Simulation summary

RbCuCrTeSeS (P2_1/m, No. 11) | r²SCAN | energy above the hull (EAH): 31 meV/atom | energy of cohesion: 3.47 eV/atom | electronic density of states at the Fermi level N(EF): 0.26 per eV per atom | band-structure Sommerfeld coefficient γ_band: 3.66 mJ/(mol K²) | density: 4.93 g/cm³ | heat of formation with spin-orbit effects included: -0.818 eV/atom
intermetallic HfZr3Au2 (P4mm, No. 99) | r²SCAN | energy above the hull (EAH): 1 meV/atom | energy of cohesion: 5.50 eV/atom | electronic density of states at the Fermi level N(EF): 0.40 per eV per atom | band-structure Sommerfeld coefficient γ_band: 5.70 mJ/(mol K²) | density: 11.18 g/cm³ | heat of formation with spin-orbit effects included: -0.476 eV/atom